| formula | symmetry | case | method | remark | result |
|---|---|---|---|---|---|
| ScFe4Sb12 | Im-3, no. 204 | - | DFT-r2SCAN | - | nearest-neighbour Fe–Sb distance 2.55 Å; nearest-neighbour Sc–Sb distance 3.37 Å |
| cubic germanium telluride (111) on an orthorhombic calcium sulfate (100) substrate | - | - | r2SCAN+rVV10 with HSE06 band edges | - | valence-band offset (GeTe minus CaSO4) 4.55 eV; conduction-band offset (GeTe minus CaSO4) -3.38 eV |
| Mg5Zn6Al | Immm, no. 71 | - | DFT-r2SCAN | - | plasma frequency ω_p 7.87 eV; r.m.s. Fermi speed 11.7 ×10⁵ m/s; ρ_0λ product 9.66 ×10⁻¹⁶ Ω m²; smallest intraband plasma frequency 7.85 eV; maximum plasma frequency 7.88 eV; product of resistivity and electron mean free path along the most favourable axis 9.58 ×10⁻¹⁶ Ω m² |
| samarium dioxycarbonate | Cmcm, no. 63 | - | DFT-r2SCAN | - | E(VB) − E(VB−1) 0.06 eV |
| Cr3(P2O7)2 | P-1, no. 2 | - | r2SCAN+U | - | cell volume per atom 11.3 Å³/atom |
| K2NaBi | F-43m | on the lattice of K2NaSb | PBE0-1/3 | - | calculated smallest direct gap 1.795 eV |
| Ca3Pd2Ge4 | C2/m, no. 12 | - | DFT-r2SCAN | - | wavelength of the dip in reflectivity 520 nm; dip reflectance 43 % |
| AgCd2GaSe4 | I-42m | - | r2SCAN+rVV10 and r2SCAN | signs depend on the cell's orientation | d14 coefficient -11.6 pC/N; d36 coefficient -5.5 pC/N |
| MgGa2GeO6 | C2/c, no. 15 | at 300 kelvin | DFT-r2SCAN | - | phononic part of the thermal conductivity 3.4 W/m·K; k_L (no isotope scattering) 3.4 W/m·K; lattice thermal conductivity of a polycrystal with 100 nm grains 2.5 W/m·K; lattice thermal diffusivity (D_lat) 1.3 mm²/s; isochoric heat capacity Cv 2.59 MJ/(m³ K); anharmonic linewidth/frequency (heat-capacity-weighted, %) 4.8 |
| Rb3ZnF6 | P-1 | on the lattice of K3ZnF6 | PET-MAD-S 1.6 (machine-learned potential) | - | lowest zone-center optical phonon frequency (negative if imaginary) 61.15 cm⁻¹ |
| MnSc2HfS6 | R3, no. 146 | - | DFT-r2SCAN | - | n(Mn 3d) per atom summed over filled states 5.3; VBM-referenced center of mass of the occupied Mn 3d partial DOS -2.55 eV; n(Sc 3d) per atom summed over filled states 1.6; n(Hf 5d) per atom summed over filled states 2.6; n(S 3p) per atom summed over filled states 4.8; VBM-referenced center of mass of the occupied S 3p partial DOS -2.56 eV |
| Sr2InSi2 | Cmmm, no. 65 | - | DFT-r2SCAN | - | DOS at E_F 0.40 per eV per atom |